Computed values

According to DFT-r2SCAN, Sr$_{2}$RhRuO$_{6}$ (space group #148) (T/K = 300) has a frequency at 50% cumulative lattice thermal conductivity for 100 nm grains of 127 cm^-1 and a frequency at 90% cumulative lattice thermal conductivity for 100 nm grains of 562 cm^-1.
According to MACE-MPA-0 (machine-learned potential), LaScTa2O8 (space group C2) (remark: without LO-TO splitting) has a highest phonon wavenumber at q = 0 (without LO–TO splitting) of 766 cm^-1.
At the HSE06+D3 level, K$_{2}$BaSb$_{2}$ (space group #166) shows a calculated min. direct gap of 0.34 eV, a calculated E$_{g}$^SOC of 0.12 eV, a D$_{calc}$ of 4.34 g/cm^3 and an energy relative to competing phases of 66 meV atom⁻¹.
At the DFT-HSE06 level, S on N's site next to a vacancy of N in wurtzite AlN (space group P63mc) shows a pairing energy for Fermi level in the middle of the gap (energy cost of separating the pair) of -0.35 eV, a pairing energy for Fermi level at the conduction band minimum (energy cost of separating the pair) of 1.69 eV and a pairing energy for neutral defects (energy cost of separating the pair) of 1.74 eV.
At the DFT-r2SCAN level, Ti$_{3}$Te (space group #221) shows an average volume per atom of 18 Å³/atom.
At the r²SCAN+D3(BJ) level, La2Sb2O4I3Br (space group I4mm) shows a calculated min. direct gap of 2.058 eV.
At the TASK level, K$_{4}$ZnP$_{2}$ (space group #166) shows a calculated min. direct gap of 3.024 eV.
According to DFT-r2SCAN, Ta$_{2}$Nb$_{5}$W$_{5}$ (space group #12) has a real permittivity ε′ at 633 nm of -1.9 and an ε$_{2}$ at 633 nm of 23.
At the DFT-r2SCAN level, Hf$_{2}$N (space group #164) shows a modulus of elasticity in shear of 112 GPa and a Young's modulus E of 280 GPa.
According to r²SCAN+U, the (010) facet of BaDy$_{2}$NiO$_{5}$ (space group #71) (terminated by 2 O, with BaDy$_{2}$NiO beneath) (remark: 4f moments left out) has a sphere-integrated magnetisation of the outermost nickel atoms of 1.57 μ_B.
According to GFN1-xTB (tight binding), ordered Ge$_{0.25}$Si$_{0.75}$ (space group #122) (-3% [100] uniaxial strain) has a lowest zone-center optical phonon frequency (negative if imaginary) of 92.13 cm^-1.
According to DFT-r2SCAN, Nb$_{2}$Rh$_{9}$Ga (space group #123) has a real permittivity ε′ at 633 nm of 0.52 and an ε$_{2}$ at 633 nm of 40.
At the rVV10 level, ZnPd$_{2}$In (space group #225) shows an enthalpy of formation of -0.5 eV per atom.
At the r²SCAN+rVV10 level, an AgInS$_{2}$(101)/MgSiAs$_{2}$(101) heterostructure, coincidence cell 2 (remark: this method missed its lab check) shows a valence-band edge of the film above that of the substrate of 0.27 eV and a conduction-band edge of the film above that of the substrate of -0.39 eV.
According to DFT-HSE06, Ta2O5 (space group C2/m) has an ε$_{inf}$ of 4.35, a refractive index n of 2.08, a n$_{max}$ − n$_{min}$ of 0.257, a below-gap reflectance of 0.124 and an α$_{e}$ of 12.2 Å³ per formula unit. Measurements on Ta2O5 (phase not stated) find an electronic permittivity of 4.84 (refractive index squared) and a refractive index of 2.28 (at 400 nm).
According to r²SCAN+rVV10, GaS (space group #187) (T/K = 600) has a median speed of the phonons responsible for heat conduction along the easiest heat-flow direction of 2.2 km/s and a median lifetime of phonons carrying heat along the best-conducting direction of 20 ps.
According to PBEsol+DMFT, CoNiCu$_{2}$ (space group #156) has a max. long-lived d moment (PM state) of 0.949 μ_B, a largest unscreened (instantaneous) d-shell local moment of 1.637 μ_B and an effective mass enhancement of 2.318.
At the DFT-r2SCAN level, Li$_{4}$ZnH$_{6}$ (space group #9) shows an average partial charge on lithium by Bader partitioning of 0.88 e, an average partial charge on zinc by Bader partitioning of 0.53 e and an average partial charge on hydrogen by Bader partitioning of -0.68 e.
At the DFT-r2SCAN level, ZrTa$_{2}$NbB$_{4}$ (space group #25) shows an electron occupation of the 2p subshell per boron atom of 2.5 and a band center ε_2p − E$_{F}$ of occupied B states of -4.02 eV.
At the r²SCAN+U level, Hg$_{2}$NiTeO$_{6}$ (space group #148) shows an effective mass of electrons of 0.20 m_e.
At the DFT (LDA) level, RbK2Bi (space group Fm-3m) shows an enthalpy of formation of -0.4 eV per atom.
At the r²SCAN + spin-orbit coupling level, n-type conduction in AlSb (space group #136) (remark: The undoped crystal's own electrons and holes change the coefficient by 10 μV/K or more up to 10¹⁸ per cm³ at 900 K, and the second set's often at heavier doping and lower temperature too. Those values hang on the gap, and on giving electrons and holes the same relaxation time. r2SCAN usually makes a gap too narrow. HSE06 gives these bands a gap of 1.12 eV) shows a Seebeck coefficient (1e+18 cm⁻³ doping, 300 K) of -374 μV K⁻¹, a Seebeck coefficient (1e+19 cm⁻³ doping, 300 K) of -187 μV K⁻¹, a Seebeck coefficient (1e+20 cm⁻³ doping, 300 K) of -73 μV K⁻¹ and a Seebeck coefficient (1e+21 cm⁻³ doping, 300 K) of -43 μV K⁻¹.
According to DFT-r2SCAN, Ca2La3Ir2 (space group C2/m) has a D(E$_{F}$) of 0.74 per eV per atom.
At the DFT-r2SCAN level, CaPdScO$_{4}$ (space group #15) shows a single-crystal elastic constant C44 of 48.8 GPa, a single-crystal elastic constant C55 of 83.4 GPa, a single-crystal elastic constant C66 of 59.9 GPa, a single-crystal elastic constant C15 of 15.1 GPa, a single-crystal elastic constant C25 of -17.0 GPa and a single-crystal elastic constant C35 of -0.5 GPa.
According to evGW0@r²SCAN, AuCN (space group P6mm) has a calculated E$_{gap}$ of 2.0 eV.
At the r²SCAN+rVV10 with HSE06 band edges level, a MgPdF$_{6}$(01$\bar{1}$2)/TaON(100) heterostructure shows a valence-band edge of the film above that of the substrate of -2.46 eV and a conduction-band edge of the film above that of the substrate of -1.30 eV.
According to DFT-PBEsol, Sc$_{2}$VAsO$_{8}$ (space group #119) has a median energy of optical transitions of 6.983 eV.
According to DFT-r2SCAN, Mg$_{3}$Al (space group #194) has an ω$_{p}$ of 7.03 eV, a v$_{F}$,rms of 9.21 ×10⁵ m/s, a figure of merit ρ$_{0λ}$ of 9.76 ×10⁻¹⁶ Ω m², a smallest intraband plasma frequency of 6.88 eV, a maximum plasma energy ħω_p of 7.31 eV and a ρ × λ (best axis) of 9.09 ×10⁻¹⁶ Ω m².
At the DFT-r2SCAN level, LiBaAgGeS4 (space group I-4) shows an electron occupation of the 4d subshell per silver atom of 9.9, a silver 4d band centre (filled states only, valence band top at zero) of -3.26 eV, an electron occupation of the 5p subshell per barium atom of 6.0, a barium 5p band centre (filled states only, valence band top at zero) of -12.61 eV, an electron occupation of the 4s subshell per germanium atom of 1.2 and a germanium 4s band centre (filled states only, valence band top at zero) of -10.48 eV.
According to DFT-PBEsol, the (010) facet of AgInSTe (space group #9) (slab thickness = 13.0 Å) has a surface electron affinity of 4.5 eV.
According to DFT-r2SCAN, GdHg$_{3}$ (space group #194) has a D$_{calc}$ of 13.23 g/cm^3, an energy relative to competing phases of -34 meV atom⁻¹, an atomisation energy per atom of 1.76 eV per atom and a density of states at the Fermi level of 0.48 per eV per atom.
At the DFT-HSE06 level, Cu$_{2}$In$_{5}$ (space group #12) shows an enthalpy of formation of 0.1 eV per atom.